Simulation summary

When RbNaTiO3 [No. 15] is calculated with hybrid DFT (HSE06), the calculated E_gap is 5.32 eV.
We ran DFT (r2SCAN) on silver lanthanum molybdate [No. 82] and found that its static dielectric constant ε_0 is 13.0.